Computed values

| compound | space group | system | functional | remark | surface energy per unit area [J m-2] |
|---|---|---|---|---|---|
| cadmium germanium phosphide chalcopyrite | - | (116) slab | DFT (r2SCAN) | - | 0.78 |
| CaRhBi | Pnma | (010) slab | DFT (PBEsol) | - | 0.87 |
| TlMg11Se8S4 | P1 | (1-10) slab | DFT (r2SCAN) | - | 0.50 |
| LaIr2GaGe | P4/nmm | (100) slab, 8.4 Å film | hybrid DFT (HSE06) | doubtful: it includes the strain energy of another functional's geometry | 1.46 |
| ZnGaSnSb3 | Imm2 | (001) slab | r²SCAN+rVV10 | - | 0.63 |
| NaAgIn2Se4 | P2/m | (110) surface | r²SCAN+rVV10 | - | 0.51 |
| Li2TiTeO6 | Pnn2 | (112) slab | DFT (r2SCAN) | - | 1.11 |
| Ba3Ga10GeO20 | C2/m | (010) slab, outermost layer 2 O, subsurface 2 Ga | DFT (r2SCAN) | - | 1.77 |
| antiperovskite rubidium auride oxide | - | (211) slab | DFT (r2SCAN) | - | 0.26 |
| Mg5VRh6 | Cmmm | (010) slab, 19.4 Å film | vdW-DF-C09 | doubtful: it includes the strain energy of another functional's geometry | 1.78 |
| MgAg3 | P63/mmc | (0001) surface, 4.7 Å film | DFT (r2SCAN) | - | 0.86 |
| BeAlRhSe4 | Imma | (103) slab | DFT (r2SCAN) | may be polar | 0.70 |